Simulation summary

We ran r2SCAN on Mg3TiPt4 [P4/mmm] and found that its net moment per formula unit is 0.71 μB.

When SnNbVS<sub>6</sub> [Cm] is calculated with PBE (remark: another spin order may be lower), the total magnetic moment is 1.13 μB per formula unit.

When Pb2F3 [Pmmn] is calculated with r²SCAN+rVV10, the magnetic moment is 0.00 μB/formula unit.

We ran PBE+U on Rb<sub>2</sub>TlCrF<sub>6</sub> [Fm-3m] (remark: other calculations of this phase find no net moment) and found that its total magnetic moment is 3.0 μB per formula unit.

We ran r²SCAN+U on Ba2PuNbO6 [C2/m] and found that its total spin moment per formula unit is 0.00 μB.

We ran r²SCANh on Al<sub>7</sub>TiV<sub>7</sub>BO<sub>28</sub> [P1] (remark: the magnetic order is undecided) and found that its net moment is 7.00 μB per formula unit.

We ran mBEEF on Co<sub>4</sub>CuAg [P4/mmm] (remark: another spin order may be lower) and found that its net magnetic moment per formula unit is 7.24 μB.

When Sc<sub>2</sub>GeSe<sub>5</sub> [C2/c] is calculated with r²SCAN+rVV10, the net moment per formula unit is 0.00 μB.

We ran r2SCAN on La<sub>2</sub>Sn<sub>2</sub>O<sub>7</sub> [P2<sub>1</sub>/c] and found that its net moment is 0.00 μB per formula unit.

We ran r2SCAN on LuZr [P-6m2] and found that its net moment is 0.09 μB/formula unit.

When Rh<sub>3</sub>In<sub>2</sub>Al [P2/m] is calculated with r2SCAN, the magnetic moment is 0.00 μB per formula unit.

When Mn<sub>3</sub>FeAl<sub>4</sub> [P4/mmm] is calculated with LDA, the magnetic moment per formula unit is 5.94 μB.

We ran r²SCAN+D4 on pilsenite (Bi4Te3) [R-3m] and found that its total magnetic moment is 0.00 μB per formula unit.

We ran r2SCAN on Yb<sub>6</sub>Ni<sub>16</sub>Si<sub>7</sub> [Fm-3m] (remark: the magnetic order is undecided) and found that its net moment is 0.00 μB/formula unit.

When Rb<sub>2</sub>TiO<sub>3</sub> [C2/c] is calculated with r2SCAN, the net moment is 0.00 μB per formula unit.

When Ti<sub>2</sub>VSn [P4<sub>2</sub>/mmc] is calculated with LDA, the total spin moment is 0.00 μB/formula unit.

We ran r²SCAN+rVV10 on AcBe<sub>2</sub>SeBr<sub>5</sub> [P-42<sub>1</sub>m] and found that its net moment is 0.00 μB per formula unit.

We ran r2SCAN on RhBO3 [R-3c] and found that its magnetic moment is 0.00 μB per formula unit.

We ran r2SCAN on CaCu5Al7 [Imm2] and found that its total magnetic moment is 0.00 μB/formula unit.

We ran r2SCAN on CaC2-type BaO<sub>2</sub> and found that its total spin moment per formula unit is 0.00 μB.

When WMoC2 [P-6m2] is calculated with r2SCAN, the net moment per formula unit is 0.00 μB.

When RbFeTe<sub>2</sub> [C2/c] is calculated with WC, the net magnetic moment is 0.00 μB per formula unit.

When K2Co2ZrO6 [C2/m] is calculated with r2SCAN, the net magnetic moment per formula unit is 0.00 μB.

When KAg3Se2 [C2/m] is calculated with r²SCAN+rVV10, the net moment per formula unit is 0.00 μB.

When In<sub>2</sub>(BF<sub>4</sub>)F [Pnnm] is calculated with r2SCAN, the net magnetic moment is 0.00 μB/formula unit.

We ran PBEsol on ScPt<sub>3</sub>B [Cmm2] and found that its net magnetic moment is 0.00 μB per formula unit.

When TlInGa2Se4 [I422] is calculated with r2SCAN, the net magnetic moment is 0.00 μB/formula unit.

When Cr6C5N [P-62m] is calculated with r2SCAN, the total magnetic moment per formula unit is 0.00 μB.

We ran r2SCAN on Sc<sub>4</sub>GaS<sub>2</sub> [Cmcm] and found that its magnetic moment per formula unit is 0.00 μB.

We ran r2SCAN on Ca<sub>2</sub>Zn<sub>7</sub>Al [P-4m2] and found that its net magnetic moment per formula unit is 0.00 μB.

When Sr<sub>3</sub>CuZn<sub>2</sub> [Pnma] is calculated with r2SCAN, the magnetic moment per formula unit is 0.00 μB.

When CsAg2Cd4 [I4/mcm] is calculated with r²SCAN+rVV10, the magnetic moment is 0.00 μB/formula unit.